monoclinic LuMg$_2$N$_4$Ta (space group P2/c) by r2SCAN → computed least direct gap 1.12 eV
orthorhombic As$_2$CdPb$_2$ (space group Cmc2$_1$), (100) face, d$_{slab}$ = 4.5 Å by PBEsol → computed smallest direct gap 1.022 eV
cubic Mo$_3$Nb$_4$Pd (space group Im$\bar{3}$m) by r2SCAN+rVV10 → density 9.65 g/cm³, energy above competing phases 51 meV/atom, cohesive energy 6.33 eV/atom, states at Fermi level 0.79 per eV per atom
LaAlSi (space group P-6m2) by PBEsol → volume 22.3 Å³/atom